Simulation summary

Task: estimate the GGA-PBEsol result for BeHgZnS3 (Imm2).
Answer: unit-cell volume 229.8 Å³ and number of formula units Z 2

Q: What does BEEF-vdW give for 1T-tantalum disulfide?
A: The unit-cell volume is 63.18 Å³ and the number of atoms in the cell is 3.

Q: What does r²SCAN give for Li8Fe3N6 (Ibam)?
A: The unit-cell volume is 643.3 Å³ and the number of formula units Z is 4.

Task: estimate the RPBE result for InGaO3 II.
Answer: unit-cell volume (10 atoms) 122.9 Å³

Q: What does r²SCAN give for RbK2P (Fm-3m)?
A: The unit-cell volume is 510.3 Å³, the number of atoms in the cell is 16 and the volume per atom is 31.90 Å³.

Q: What does GGA-PBEsol give for Nb12Al2GaSn (Fm-3)?
A: The unit-cell volume (64 atoms) is 1102 Å³.

Q: What does r²SCAN give for SrRuRhP2 (I-4m2)?
A: The unit-cell volume is 185.6 Å³ and the number of formula units Z is 2.

Q: What does r²SCAN give for ordered Mg0.5Cd0.5PbSb2 (I-4)?
A: The unit-cell volume is 584.6 Å³ and the number of atoms in the cell is 16.

Q: What does GGA-PBEsol give for Na2NbCl2Br4 (C2/m)?
A: The unit-cell volume is 497.1 Å³ and the number of formula units Z is 2.

Task: estimate the r2SCAN+U result for CaVO3 (P-1).
Answer: unit-cell volume 107.8 Å³ and number of formula units Z 2

Task: estimate the MACE-MPA-0 (machine-learned potential) result for BaIrSnO6 (P312) (remark: not the ground state).
Answer: unit-cell volume 148.3 Å³, number of formula units Z 1 and volume per atom 16.48 Å³

Task: estimate the r²SCAN result for Ca2Pt3AlGe4 (P-4m2).
Answer: unit-cell volume 187.9 Å³, number of atoms in the cell 10 and volume per atom 18.79 Å³